First-principles data

[rVV10] Na2SiO3 (space group Cmc21): unit cell volume (Z = 4) = 312.5 Å³
[HSEsol] Ba2HgO2Cl2 (space group C2/m): unit cell volume (14 atoms) = 335.7 Å³